Calculated properties

formula; symmetry; case; method; result
titanium ruthenium silicide (TiRu6Si5); Cmmm, orthorhombic; +0.5% uniaxial strain parallel to [010]; DFT-HSE06; "near-Fermi-level density of states (DOS, window half-width ≈ 0.4 eV) 0.090 states/eV per atom; energy difference ΔE with respect to the unstrained lattice 0.287 meV/atom; axial stress under uniaxial loading (tensile positive) 1.456 GPa"
gamma-GaSe; R3m; at 300 K; r²SCAN+rVV10; "median v_g (heat carriers, highest-κ direction) 1.9 km/s; median phonon scattering time for heat-carrying modes in the direction of best heat conduction 43 ps"
thallium protactinium sulfide (TlPaS3); R-3, rhombohedral; -; r²SCAN+rVV10; "electron effective mass in the ab plane 8.2 mₑ; electron effective mass along the c axis 7.3 mₑ"
palladium gold tin antimonide (Pd3AuSn2Sb6); R-3, rhombohedral; -; DFT-r2SCAN; N(E_F) including spin-orbit coupling 0.53 per eV per atom